* Pt2 Pu1 [Fd-3m, cubic]: r2SCAN unit cell volume 457.1 Å³, number of formula units Z 8, volume per atom 19.04 Å³
* Al1 La2 O6 V1 [P21/c, monoclinic]: r2SCAN+U unit cell volume (Z = 2) 231.0 Å³
* ZrS2 [Fd-3m]: MACE-MPA-0 (machine-learned potential) unit cell volume 1164 Å³, number of atoms in the cell 48, volume per atom 24.26 Å³
* Hf1 N2 O4 Ti1 Y2 [C2, monoclinic]: optB88-vdW+U unit cell volume (20 atoms) 250.2 Å³
* calcite-type InBO3: PBEsol unit cell volume (hexagonal axes, 30 atoms) 315.5 Å³
* Si1 V2 [I4/mmm, tetragonal]: vdW-DF-C09 unit cell volume 77.28 Å³, number of formula units Z 2
* GeSc2S4 [Fmmm]: PET-OMAD-S (machine-learned potential) unit cell volume (Z = 4) 543.8 Å³
* thio-LISICON Li4GeS4: AM05 unit cell volume (36 atoms) 671.4 Å³, volume per atom 18.65 Å³
* Al8 Fe5 [I4/m, tetragonal]: r2SCAN unit cell volume 345.0 Å³, number of atoms in the cell 26
* Mo1 O1 S3 Sr2 [P21, monoclinic]: r2SCAN unit cell volume (Z = 8) 1198 Å³
* C7H4F2Se [P21/m]: r2SCAN+D3(BJ) unit cell volume (28 atoms) 376.1 Å³, volume per atom 13.43 Å³
* Li3 Na1 S4 Sr2 [Cm, monoclinic]: PET-OMat-S (machine-learned potential) unit cell volume 436.8 Å³, number of formula units Z 2, volume per atom 21.84 Å³
* C8H20N4P2S2 [P21/c, monoclinic]: r2SCAN+rVV10 unit cell volume (72 atoms) 724.3 Å³
* Ge5 Pd3 Pr2 [Ibam, orthorhombic]: r2SCAN unit cell volume 769.6 Å³, number of formula units Z 4
* CmS2 [Fm-3m]: PBEsol unit cell volume 263.9 Å³, number of atoms in the cell 12
* O5 Pb1 W1 [Cm, monoclinic]: r2SCAN unit cell volume (Z = 2) 212.4 Å³, volume per atom 15.17 Å³
* La1 S2 Sc1 [P4/mmm, tetragonal]: rev-vdW-DF2 unit cell volume 87.72 Å³, number of atoms in the cell 4
* Cs1 I3 Sr1 [Cmcm, orthorhombic]: r2SCAN+rVV10 unit cell volume (Z = 4) 934.0 Å³
* Li13 N28 W15 [C2/m, monoclinic]: r2SCAN unit cell volume 1064 Å³, number of formula units Z 2
* CsCl-type MgY: PET-OMAD-S (machine-learned potential) unit cell volume 53.06 Å³, number of formula units Z 1, volume per atom 26.53 Å³
* Ge2 Sc1 Y1 [Amm2, orthorhombic]: r2SCAN unit cell volume 167.9 Å³, number of formula units Z 2
* Cd1 Hg1 O6 V2 [P1, triclinic]: HSE06+D3(BJ) unit cell volume 147.7 Å³, number of formula units Z 1
* GeSb2S7 [P-421m]: r2SCAN+rVV10 unit cell volume 572.8 Å³, number of atoms in the cell 20
* WAu5 [P-62m]: PBEsol unit cell volume 101.1 Å³, number of atoms in the cell 6